Simulation summary

Task: estimate the optB86b-vdW result for titanium ditelluride (R-3m).
Answer: cell volume (hexagonal axes) 247.0 Å³ and number of formula units Z 3